HSE06+D3 gives monoclinic Zr2Se3S3 (Pm, No. 6) a net moment per formula unit of 0.00 μB.